DFT results

HSE06 hybrid DFT gives trigonal CsCaSbCl₆ in P312 a cell volume V (9 atoms) of 335.4 Å³. MACE-MPA-0 (machine-learned potential) predicts that LaYNb2O8 in P2 has a unit cell volume of 161.2 Å³, a number of formula units Z of 1 and a volume per atom of 13.44 Å³. r2SCAN+rVV10 gives tetragonal Ga₂SbP in I4̄2d a unit cell volume of 381.6 Å³ and a number of formula units Z of 4. HSE06+D3 predicts that C4H6Cl10Si4 in P-1 has a cell volume of 476.1 Å³ and a number of atoms in the cell of 24. r2SCAN+U predicts that monoclinic Mn₇Fe₂O₁₀ in P2 has a unit cell volume of 258.8 Å³ and a number of formula units Z of 1. vdW-DF3-opt2 predicts that orthorhombic Ca₄SiGeO₈ in F222 has a unit cell volume (56 atoms) of 756.8 Å³. DFT (PBEsol) gives LiZn2ScO4 in I-42m a cell volume of 190.6 Å³ and a number of atoms in the cell of 16. MACE-MPA-0 (machine-learned potential) gives AgFeS2 in P63/mmc a volume of the unit cell (Z = 2) of 136.8 Å³. BEEF-vdW gives tetragonal KSbTe₂ in P4mm a volume of the unit cell (4 atoms) of 164.4 Å³. HSE06 hybrid DFT gives Ca2Te3O8 in C2/c a unit cell volume of 978.1 Å³, a number of atoms in the cell of 52 and a volume per atom of 18.81 Å³. r2SCAN meta-GGA gives orthorhombic CsGeSb in Cmc2₁ a unit cell volume of 439.4 Å³ and a number of atoms in the cell of 12. DFT (PBEsol) gives monoclinic FeCoGa₂ in P2₁ a cell volume V (Z = 2) of 98.17 Å³. PET-MAD-S 1.6 (machine-learned potential) predicts that orthorhombic CdZn₃STe₃ in Pmm2 has a volume of the conventional unit cell of 219.7 Å³ and a number of formula units Z of 1. DFT (PBEsol) gives hexagonal VW₃N₄ in P6̄m2 a volume of the conventional unit cell (8 atoms) of 77.28 Å³ and a volume per atom of 9.660 Å³. r2SCAN meta-GGA gives NaAlSi in P4/nmm a unit cell volume (6 atoms) of 123.6 Å³. r2SCAN meta-GGA predicts that TaVRh in P4mm has a conventional cell volume (6 atoms) of 89.46 Å³.